First-principles data

Q: What does r2SCAN+D3(BJ)-ATM give for CuBS2 [I-42d] (+2.25% biaxial strain in the (100) plane)?
A: The lowest optical-branch frequency at the BZ center (negative for an imaginary mode) is 101.7 cm⁻¹, the average high-frequency dielectric constant is 7.815 and the static refractive index n(0) averaged over directions is 2.796.

Task: estimate the r²SCAN result for Sb2CrO2Te3 [I4/mmm] (on the lattice of Sb2CrO2Se3).
Answer: lowest optical-branch frequency at the BZ center (negative for an imaginary mode) 32.70 cm⁻¹

Task: estimate the HSE06 result for In2BiSbS6 [Pmn21] (+1.5% biaxial strain in the (100) plane).
Answer: lowest optical-branch frequency at the BZ center (negative for an imaginary mode) 18.78 cm⁻¹

Q: What does r2SCAN+D3(BJ)-ATM give for Cs₂YLuS₄ [P3̄m1] (in the unit cell of Cs₂LaLuS₄)?
A: The lowest optical-branch frequency at the BZ center (negative for an imaginary mode) is 36.21 cm⁻¹, the average high-frequency dielectric constant is 4.518, the static refractive index n(0) averaged over directions is 2.126 and the optical birefringence (extraordinary minus ordinary) is -0.136.

Q: What does PBEsol give for TiPd2 [I4/mmm] (-2% uniaxial strain along [001])?
A: The lowest optical-branch frequency at the BZ center (negative for an imaginary mode) is 146.0 cm⁻¹.

Q: What does r²SCAN give for K₂GeCl₆ [I4/m] (sheared by +1.5% between the [100] and [001] axes)?
A: The lowest optical-branch frequency at the BZ center (negative for an imaginary mode) is 22.01 cm⁻¹, the average high-frequency dielectric constant is 2.829 and the static refractive index n(0) averaged over directions is 1.682.

Q: What does SevenNet-0 (machine-learned potential) give for TaS [P6₃/mmc]?
A: The lowest optical-branch frequency at the BZ center (negative for an imaginary mode) is 94.83 cm⁻¹.

Q: What does Stillinger-Weber (force field) give for Cd₂Zn₅S₅Te₂ [R3m]?
A: The lowest optical-branch frequency at the BZ center (negative for an imaginary mode) is 34.10 cm⁻¹.